First-principles data

- trigonal CdPb5SeTe5 in P3m1, (0001) plane strained biaxially by -1.6%: PBEsol CBM effective mass 0.16 m_0